First-principles data

formula & theory & remark & result \\
\hline
P42/mnm GeO2(100) on I4/mmm SrO2(001) & r2SCAN+rVV10 & - & interface separation energy 0.305 J m-2; shortest interatomic distance across the interface 2.52 Å; interface dipole 0.487 eV \\
cubic ScSe(100) on a cubic LaN(100) substrate & r2SCAN+rVV10 & this method failed a lab check: work of separation & interface separation energy 1.96 J m-2 \\